compound, symmetry, method, result
Sr3Si2Sb4, "C2/c, monoclinic", SevenNet-l3i5 (machine-learned potential), cell volume 1178 Å³; number of formula units Z 4; volume per atom 32.72 Å³
Na3Ca3AsSb2, P-62m, PET-OMat-S (machine-learned potential), unit cell volume 250.6 Å³; number of atoms in the cell 9